formula, symmetry, case, method, remark, result
tetragonal GaHg₂AgS₄, I4̄2m, -, r2SCAN+rVV10, -, modulus of rigidity (G) 15 GPa; Young's modulus 42 GPa
rhombohedral AlSc₂YN₄, R3̄m, "neutral scandium-on-yttrium antisite, 32 atoms per supercell, pure elements as reference", MACE-MPA-0 (machine-learned potential), -, formation energy E_f -0.88 eV
amorphous Ta2O5, -, B on Ta's site, HSE06, this method missed its lab check; a learned potential made the glass; only 3 of 6 sites gave a value, σ[ε_vert(-1→-2) − E_VBM] over sites 0.57 eV
monoclinic V₂Se, C2/m, -, r2SCAN, -, mass density 6.29 g/cm³
trigonal CdRbAsF₆, P312, -, r2SCAN, -, E_hull 153 meV/atom; cohesive energy E_c 3.50 eV atom⁻¹; mass density 3.74 g/cm³
monoclinic SnTiSi, P2₁/m, -, r2SCAN, -, formation enthalpy -0.45 eV atom⁻¹
cubic AuRuSc₂, Fm3̄m, -, "r2SCAN, intrinsic part, bands filled at 300 K", -, SHC for spin along the spin-current direction (r2SCAN) 0 ħ/e S/cm; r2SCAN SHC -156 ħ/e S/cm
tetragonal GaCu₂BiSe₄, I4̄2m, -, r2SCAN+rVV10, -, E_hull 89 meV/atom; cohesive energy E_c 3.44 eV atom⁻¹; mass density 6.18 g/cm³; formation energy per atom including spin-orbit coupling -0.334 eV atom⁻¹
orthorhombic Ag₂GeO₃, P2₁2₁2₁, -, r2SCAN with spin–orbit coupling, "The undoped crystal's own electrons and holes change the coefficient by 10 μV/K or more up to 10¹⁹ per cm³ at 600 K and up to 10²⁰ at 900 K, and the second set's often at heavier doping and lower temperature too. Those values, of which some even have their sign reversed, hang on the gap, and on giving electrons and holes the same relaxation time. r2SCAN usually makes a gap too narrow. HSE06 gives these bands a gap of 1.29 eV", undoped conductivity σ divided by scattering time τ at 300 K 0.00077 ×10¹⁸ per Ω m s; undoped conductivity σ divided by scattering time τ at 600 K 0.13 ×10¹⁸ per Ω m s; undoped conductivity σ divided by scattering time τ at 900 K 0.96 ×10¹⁸ per Ω m s
amorphous In₀.₃₈Sn₀.₃₆Al₀.₁₈Hf₀.₀₈Ox, -, -, r2SCAN+rVV10, a learned potential made the glass; this method failed its lab check; its conductivities tend to be low, Allen-Feldman thermal conductivity at 600 K 0.953 W/(m K)
hexagonal Nb₃S₄, P6₃/m, "(112̄0) face, outermost layer a half layer of S, subsurface Nb", r2SCAN, -, outward relaxation of surface S atoms relative to the slab center 0.07 angstrom
tetragonal Zn₂AgMg, I4̄m2, "(100) face, film thickness 4.1 Å", PET-OMat-S (machine-learned potential), -, γ_surf 0.76 J/m^2